Computed values

r2SCAN+rVV10 with HSE06 band edges predicts that Ga on Sn's site in 1T-SnSe2 (P-3m1) has a (-1/0) level relative to the valence band maximum of 0.52 eV and a (-1/0) level's depth below the conduction band minimum of 0.78 eV.
HSE06 predicts that Ti on Sn's site in amorphous ZnSnO3 (mean over sites) (remark: this method failed its lab check; a learned potential made the glass; only 2 of 6 sites gave a value) has a (-1/0) level relative to the valence band maximum of 3.59 eV and a (-1/0) level's depth below the conduction band minimum of -1.12 eV.
DD-RSH-CAM gives F on O's site in In(SeO3)(OH) (P-1) (site 2i at 0.35 0.88 0.31) (remark: further charges may be stable) a (-1/+1) level relative to the valence band maximum of 4.66 eV and a (-1/+1) level's depth below the conduction band minimum of 2.22 eV.
HSE06 gives a Mg substitutional on Ga (MgGa) in Ga2SrO4 (#4) (2a site at (0.29, 0.33, 0.81)) a (-1/0) level relative to the valence band maximum of 1.28 eV and a (-1/0) level's depth below the conduction band minimum of 3.53 eV.